{"formula": "β-GaO(OH)", "sg": "Pmn21", "xc": "r²SCAN", "electronic permittivity": 3.64, "lowest optical vibration at Γ [cm⁻¹]": 158, "highest vibration at Γ, with the longitudinal shift [cm⁻¹]": 2968, "mean frequency of the polar vibrations [cm⁻¹]": 312}
{"formula": "MgAl", "sg": "Fd-3m", "xc": "PBE", "density of states within about 0.2 eV of the Fermi level [states/eV per atom]": 0.421, "mean Fermi velocity [10⁵ m/s]": 9.972}
{"formula": "Ta5Cu3Si5", "sg": "Cm, monoclinic", "xc": "PBE", "magnetic moment [μB per atom]": 0.00}
{"formula": "Ru3Ir2Co", "sg": "C2/m, monoclinic", "case": "+1% biaxial (100) strain at constant perpendicular cell length", "xc": "PET-OMat-S (machine-learned potential)", "energy relative to the unstrained cell [meV/atom]": 5.611, "mean in-plane stress, positive in tension [GPa]": 6.443}
{"formula": "Ba2AlH7", "sg": "C2/c, monoclinic", "xc": "G0W0 with spin-orbit coupling", "calculated band gap [eV]": 5.05}
{"formula": "hcp Lu", "xc": "r²SCAN", "remark": "doubtful", "density of states within about 0.2 eV of the Fermi level [states/eV per atom]": 1.665}
{"formula": "cubic GaP", "case": "+1.6% biaxial (001) strain at constant perpendicular cell length", "xc": "r²SCAN", "calculated band gap [eV]": 1.75, "experiment": "GaP (F-43m): band gap = 2.3 eV (p-type)"}
{"formula": "Li5BiS4", "sg": "R-3m, rhombohedral", "xc": "r²SCAN", "formation energy [eV per atom]": -1.23}
{"formula": "SnGeSSe", "sg": "R3m, rhombohedral", "xc": "rSCAN", "remark": "doubtful", "hole mass (harmonic mean over directions) [m_e]": 0.328}
{"formula": "GaAlP2", "sg": "P-4m2, tetragonal", "xc": "SCAN", "volume [Å³ per atom]": 20.3}
{"formula": "BN", "sg": "F-43m", "case": "-1.2% uniaxial strain along [110]", "xc": "TPSS", "hole mass (harmonic mean over directions) [m_e]": 0.541, "energy relative to the unstrained cell [meV/atom]": 2.530, "uniaxial stress, positive in tension [GPa]": -11.02}
{"formula": "WO2Cl2", "sg": "Pmn21, orthorhombic", "xc": "r²SCAN", "volume [Å³ per atom]": 21.6}